{"compound": "NaCd4As3", "space_group": "R-3m, No. 166", "method": "GGA-PBE", "mass per unit volume [g cm⁻³]": 5.71, "ΔE vs. competing phases [meV atom⁻¹]": -7, "cohesive energy [eV per atom]": 1.84, "Fermi-level density of states [per eV per atom]": 0.03}